{"formula": "KAcNb6Cl18", "sg": "R3, No. 146", "xc": "r²SCAN+rVV10", "average volume per atom [Å^3/atom]": 25}
{"formula": "Tm6PuO12", "sg": "R-3, No. 148", "xc": "HSE06", "remark": "4f levels left out", "computed Eg [eV]": 2.7}
{"formula": "VRhZn", "sg": "P4/nmm", "xc": "LDA (VWN)", "remark": "doubtful: the average over energy may be far from the value at the Fermi level itself, and can even change the other way", "D(E) averaged from about 0.2 eV below to about 0.2 eV above EF [states/eV per atom]": 0.684}
{"formula": "ordered Ba0.5Sr0.5Te0.5Se0.5", "sg": "R3m, No. 160", "xc": "r²SCAN", "ordinary refractive index": 2.270, "refractive index for polarisation parallel to the c-axis": 2.267}
{"formula": "AgV3O8(100) slab", "sg": "P2_1/m, No. 11", "case": "O termination above V", "xc": "r²SCAN", "shift of the outer O atoms toward the vacuum, relative to the slab midplane [Å]": 0.91}
{"formula": "LaAgGe2S6", "sg": "C2/c, No. 15", "xc": "r²SCAN", "energy above the convex hull [meV atom⁻¹]": 86, "cohesion energy [eV atom⁻¹]": 4.07, "ρ [g cm⁻³]": 4.02}
{"formula": "Ca2Ru12P7", "sg": "P-6, No. 174", "xc": "r²SCAN", "orbital-resolved DOS at EF for Ca 3d (eV⁻¹ per Ca atom)": 0.25, "orbital-resolved DOS at EF for Ru 4d (eV⁻¹ per Ru atom)": 0.67, "orbital-resolved DOS at EF for P 3p (eV⁻¹ per P atom)": 0.12}
{"formula": "cubic Mn3B7O13I boracite", "xc": "r²SCAN+U", "mean vibrational wavenumber of the Mn sublattice [cm-1]": 175, "mean vibrational wavenumber of the B sublattice [cm-1]": 836, "mean vibrational wavenumber of the O sublattice [cm-1]": 596, "mean vibrational wavenumber of the I sublattice [cm-1]": 89}
{"formula": "HfZrNiS4", "sg": "Cm, No. 8", "case": "+1% biaxial strain in the (001) plane", "xc": "WC", "remark": "doubtful: the gap is so narrow that the bands may be crossed or inverted", "computed Eg [eV]": 0.1}
{"formula": "RbTlO2", "sg": "R-3m, No. 166", "xc": "r²SCAN + spin-orbit coupling", "remark": "The undoped crystal's own electrons and holes change the coefficient by 10 μV/K or more up to 10¹⁸ per cm³ at 900 K, and the second set's often at heavier doping and lower temperature too. Those values hang on the gap, and on giving electrons and holes the same relaxation time. r2SCAN usually makes a gap too narrow. HSE06 gives these bands a gap of 2.02 eV", "intrinsic conductivity per unit relaxation time (σ/τ) at T = 900 K [×10¹⁸ per Ω m s]": 0.0073}
{"formula": "ordered In0.75Al0.25Sb", "sg": "P-43m, No. 215", "xc": "r²SCAN+rVV10", "average second-order on-site IFC of In atoms [N/m]": 115, "average second-order on-site IFC of Al atoms [N/m]": 119, "average second-order on-site IFC of Sb atoms [N/m]": 135}
{"formula": "Cu3Mn3Te8(0001) slab", "sg": "R-3m, No. 166", "xc": "r²SCAN", "specific surface energy [J m⁻²]": 0.2}